| Crystal | Symmetry | Theory | Result |
|---|---|---|---|
| CaLa$_3$Ni$_2$Si$_2$ | P1, #1 | DFT-r2SCAN | unit cell volume 381.5 Å³; number of atoms in the cell 16; volume per atom 23.85 Å³ |
| CaLaRh$_2$Sn$_4$ | P$\bar{1}$, #2 | DFT-HSE06 | cell volume (Z = 2) 363.7 Å³; volume per atom 22.73 Å³ |
| Pb$_3$S$_2$Te | C2/m, #12 | DFT-PBEsol | conventional cell volume 338.8 Å³; number of atoms in the cell 12; volume per atom 28.23 Å³ |
| YNbO$_4$ | P$\bar{4}$m2, #115 | optB88-vdW | conventional cell volume (Z = 1) 70.10 Å³; volume per atom 11.68 Å³ |
| Cs$_3$ScBr$_6$ | Fm$\bar{3}$m, #225 | DFT-r2SCAN | cell volume 1743 Å³; number of formula units Z 4 |
| Y$_{11}$W$_{12}$SbO$_{48}$ | Cm, #8 | r2SCAN+U | cell volume V 1882 Å³; number of atoms in the cell 144 |
| ordered Sn$_{0.125}$Ge$_{0.875}$ | Cm, #8 | GFN1-xTB (tight binding) | volume of the unit cell (16 atoms) 402.9 Å³ |
| HfRuAl$_2$ | F$\bar{4}$3m, #216 | DFT (LDA) | unit cell volume (16 atoms) 242.0 Å³; volume per atom 15.12 Å³ |
| Au$_2$Al$_2$SeS$_3$ | P1, #1 | DFT-HSE06 | unit-cell volume 156.6 Å³; number of formula units Z 1; volume per atom 19.58 Å³ |
| Co3In3P4 | P21/m | r2SCAN+rVV10 | unit cell volume (20 atoms) 331.0 Å³ |
| Zr$_2$TiAl$_2$Si$_4$ | Cmcm, #63 | DFT-PBE | unit cell volume 595.8 Å³; number of formula units Z 4; volume per atom 16.55 Å³ |
| hcp Ta | P63/mmc | DFT (LDA) | volume of the conventional unit cell 35.32 Å³; number of atoms in the cell 2 |